Computed values

We ran r²SCAN+U on MgPuF6 [C2/m] and found that its Vzz at the Mg nucleus is 0.049 ×10²¹ V/m², its electric field gradient asymmetry η at the magnesium nucleus is 0.22, its magnitude of e²qQ/h at the Mg site is 0.234 MHz and its highest NQR transition frequency for Mg is 0.070 MHz.
When YbNiO3 [P21/c] is calculated with r²SCAN+U shifted to the HSE06 gap, the calculated onset energy in excess of the band gap Eg is 0.22 eV, the absorption threshold for vertical transitions at α = 10 μm⁻¹ is 1.40 eV, the direct absorption coefficient at 589 nm is 54 per μm and the photovoltaic efficiency limit of a 0.5 μm film from direct optical transitions is 26.3 %.
When a Eu substitutional on Mg in Mg₆SeS₅ [C2/m] (site 8j at 0.24 0.33 0.75) is calculated with r²SCAN with HSE06 band edges, the emission FWHM at room temperature for electron capture in charge state +1 is 0.35 eV.
When CuP4 [P21/c] is calculated with DFT (r2SCAN), the enthalpy of formation is -0.1 eV atom⁻¹.
When electrons in CaBi2Te4 [R-3m] is calculated with HSE06 + SOC, the maximum S²σ/τ at room temperature for abs(S) ≥ 100 μV/K is 1.6 ×10¹⁰ W/(m K² s), the maximum S²σ/τ at 600 K for abs(S) ≥ 100 μV/K is 4.1 ×10¹⁰ W/(m K² s) and the maximum S²σ/τ at 900 K for abs(S) ≥ 100 μV/K is 14 ×10¹⁰ W/(m K² s).
We ran DFT (LDA) on cubic SiP₂O₇ [Pa3̄] (remark: the highest of several) and found that its longitudinal-optical (LO) phonon frequency at the Brillouin zone center is 1343 cm⁻¹.
When Se₂F [P1] is calculated with r²SCAN+rVV10, the vibrational contribution to the free energy at 50 K is 32 meV atom⁻¹, the vibrational contribution to the free energy at 100 K is 26 meV atom⁻¹, the vibrational contribution to the free energy at 298 K is -30 meV atom⁻¹, the vibrational contribution to the free energy at 600 K is -174 meV atom⁻¹ and the vibrational contribution to the free energy at 1000 K is -425 meV atom⁻¹.
When GaSe2 [P-1] is calculated with r²SCAN+rVV10, the shear modulus is 11.9 GPa, the elastic modulus (E) is 30.9 GPa, the Poisson ratio (ν) is 0.30, the ρ_calc is 4.87 g cm⁻³, the inverse volume compressibility is 24.2 GPa and the universal anisotropy factor AU is 5.3.
When Hf4Te3Se5 [Pm] is calculated with DFT-PBEsol, the V/N is 26 Å³/atom.
When Ba(BF₄)₂ [P4̄n2] is calculated with DFT (r2SCAN), the enthalpy of formation is -3.4 eV atom⁻¹.
We ran hybrid DFT (HSE06) on SrCaSi [F-43m] (remark: without LO-TO splitting) and found that its highest-frequency Γ mode without LO–TO splitting is 205 cm⁻¹.
When CrAsSe [P2₁3] is calculated with r²SCAN+rVV10, the maximum spin magnetic moment on a single atom is 3.052 Bohr magnetons.
When Mn₁₃Si₂ [P1̄] is calculated with DFT (r2SCAN), the shear modulus is 62 GPa.
When Sc₂TiZn₃ [P4/mmm] is calculated with DFT (r2SCAN), the average atomic basin volume of scandium from Bader analysis is 12.1 Å³, the average atomic basin volume of titanium from Bader analysis is 13.0 Å³ and the average atomic basin volume of zinc from Bader analysis is 22.4 Å³.
We ran DFT (r2SCAN) on Fe₅Pd [Cmmm] and found that its average atomic basin volume of iron from Bader analysis is 11.7 Å³ and its average atomic basin volume of palladium from Bader analysis is 16.4 Å³.
When CuCoHfS₄ [Imma] is calculated with DFT (r2SCAN), the ΔE_hull is 54 meV atom⁻¹, the cohesion energy is 4.81 eV atom⁻¹, the ρ_calc is 5.76 g cm⁻³ and the formation energy E_f calculated with spin–orbit coupling (SOC) is -0.979 eV atom⁻¹.
When Mg2Al2Te2Se3 [P-3m1] is calculated with r²SCAN+rVV10, the averaged Mg self-IFC is 63 N/m, the averaged Al self-IFC is 161 N/m, the averaged Te self-IFC is 119 N/m and the averaged Se self-IFC is 103 N/m.
When MgIr₂Zn₃ [Cmmm] is calculated with DFT (r2SCAN), the product of resistivity and electron mean free path along the least favourable axis is 19.0 ×10⁻¹⁶ Ω m².
When MnFeAl₂ [I4/mmm] (double counting: fixed, bands: r2scan, kelvin: 600) is calculated with r²SCAN+DMFT at 600 K with a fixed double counting, the magnetic-ion share of the DMFT DOS at the gap edge where that share is smaller (0 if gapless or if a wide band sets the gap) is 0.00 %.
We ran HSE06 + SOC on mobile holes (h⁺) in C₁₁H₁₆N₂O₆Zn [P1] and found that its Seebeck coefficient S at T = 900 K and doping concentration 1e+18 cm⁻³ is 789 μV K⁻¹, its Seebeck coefficient S at T = 900 K and doping concentration 1e+19 cm⁻³ is 590 μV K⁻¹, its Seebeck coefficient S at T = 900 K and doping concentration 1e+20 cm⁻³ is 392 μV K⁻¹ and its Seebeck coefficient S at T = 900 K and doping concentration 1e+21 cm⁻³ is 195 μV K⁻¹.
When Ra2Fe(HP2O7)(P2O7) [P1] is calculated with hybrid DFT (HSE06), the magnitude of the largest Fe magnetic moment within atomic spheres is 4.11 Bohr magnetons.
When NaEuVO₄ [Cmcm] is calculated with DFT (r2SCAN), the ωp is 0.32 eV, the Fermi-surface rms average of vF is 0.93 ×10⁵ m/s, the ρ0λ product is 640 ×10⁻¹⁶ Ω m², the minimum unscreened plasma frequency is 0.22 eV, the largest principal value of ωp is 0.39 eV and the ρλ product along the best axis is 513 ×10⁻¹⁶ Ω m².
When La₂Zn₅Ge [Cmcm] is calculated with DFT (r2SCAN), the interband contribution to ε2 at 3 eV is 14 and the interband contribution to ε2 at 5 eV is 8.3.
When the MnRhP (001) surface [Pnma] (3.5 Å film) is calculated with PET-OMat-S (machine-learned potential), the E_surf is 1.5 J/m^2.